Calculated properties

Crystal, Symmetry, Functional, Remark, Result
ordered Sr0.2Ca0.8S, R-3m, DFT (PBEsol), -, volume of the unit cell (hexagonal axes) 697.1 Å³; number of atoms in the cell 30
ordered ZnS0.25Se0.5Te0.25, Pmm2, DFT (PBEsol), -, unit-cell volume 182.7 Å³; number of atoms in the cell 8
CsMoI4, R3m, r2SCAN+rVV10, -, volume of the conventional unit cell (hexagonal axes) 2291 Å³; number of formula units Z 9
Fe2Pt3Mn2, C2/m, DFT (r2SCAN), not the ground state, unit cell volume 201.3 Å³; number of formula units Z 2; volume per atom 14.38 Å³
R-Nb2O5, -, DFT (PBEsol), -, cell volume V 193.5 Å³; number of formula units Z 2
WMo2C3, P-6m2, DFT-LDA, -, unit cell volume 60.28 Å³; number of atoms in the cell 6; volume per atom 10.05 Å³
Mn7Ni, Im-3m, DFT (PBEsol), -, unit-cell volume 167.3 Å³; number of formula units Z 2
Fe7Os, Im-3m, DFT (r2SCAN), -, unit-cell volume (Z = 2) 195.4 Å³; volume per atom 12.21 Å³
rock-salt RaSe, Fm-3m, r2SCAN+rVV10, -, cell volume 315.1 Å³; number of formula units Z 4; volume per atom 39.39 Å³
BiSb, R3m, PET-MAD-S 1.6 (machine-learned potential), -, volume of the conventional unit cell (hexagonal axes) 206.1 Å³; number of formula units Z 3; volume per atom 34.35 Å³
Zn2Ge3O8, P4332, DFT (r2SCAN), -, volume of the unit cell 554.8 Å³; number of atoms in the cell 52
Ta2MoZn, P4/mmm, PET-MAD-S 1.6 (machine-learned potential), -, unit cell volume 65.04 Å³; number of formula units Z 1; volume per atom 16.26 Å³
Mo3Pd, Pm-3m, SCAN, -, volume of the unit cell (4 atoms) 60.71 Å³
ordered HgSe0.8Te0.2, R-3m, DFT (r2SCAN), -, "unit cell volume (hexagonal axes, 30 atoms) 736.0 Å³"
V8H3, I-4m2, DFT (r2SCAN), -, cell volume V (22 atoms) 228.4 Å³
BaZrGa2Pb2, Amm2, PET-OMat-S (machine-learned potential), -, unit cell volume (Z = 2) 348.8 Å³
Ca6Zr5TiF36, P-3m1, PBE0, -, volume of the unit cell 920.2 Å³; number of formula units Z 1
ZrSn3Se8, P-3m1, PBE+D3(BJ), -, volume of the unit cell (Z = 1) 302.8 Å³; volume per atom 25.23 Å³
HfCuGa5, P4/mmm, hybrid DFT (HSE06), -, volume of the unit cell 118.2 Å³; number of atoms in the cell 7; volume per atom 16.89 Å³
BaCa2Sb2, P-3m1, PET-MAD-S 1.6 (machine-learned potential), -, volume of the conventional unit cell (Z = 1) 195.2 Å³
YPb2, P6/mmm, PET-MAD-S 1.6 (machine-learned potential), -, conventional cell volume (3 atoms) 87.16 Å³; volume per atom 29.05 Å³
Ni3Mo4O15, P-1, r2SCAN+U+rVV10, -, conventional cell volume (44 atoms) 488.4 Å³; volume per atom 11.10 Å³
K2HgO2, I4/mmm, PET-OMAD-S (machine-learned potential), -, volume of the conventional unit cell (10 atoms) 209.7 Å³; volume per atom 20.97 Å³
Li5MgNbP4, Pmmn, DFT (r2SCAN), -, conventional cell volume 407.9 Å³; number of formula units Z 2
RuRhSb2, P21, r2SCAN+rVV10, -, unit cell volume 142.1 Å³; number of formula units Z 2; volume per atom 17.76 Å³
ZrSiC2, P3m1, DFT (PBE), -, unit-cell volume 215.5 Å³; number of formula units Z 4; volume per atom 13.47 Å³
Mg2SSe, R3m, DFT (PBE), -, "conventional cell volume (hexagonal axes, 12 atoms) 298.9 Å³"
ordered AgGa0.875Al0.125SeS, P1, r2SCANh, -, unit cell volume (32 atoms) 736.6 Å³
LuYCl6, R3, DFT (r2SCAN), -, volume of the unit cell (hexagonal axes) 745.9 Å³; number of atoms in the cell 24
ZrNbSi4, Amm2, DFT (PBEsol), -, cell volume (12 atoms) 185.8 Å³; volume per atom 15.49 Å³
LiBeBO3, P-6c2, DFT (r2SCAN), -, unit cell volume 101.9 Å³; number of formula units Z 2; volume per atom 8.490 Å³
CoNiF4, Cmmm, CHGNet 0.3.0 (machine-learned potential), -, unit-cell volume (12 atoms) 142.2 Å³; volume per atom 11.85 Å³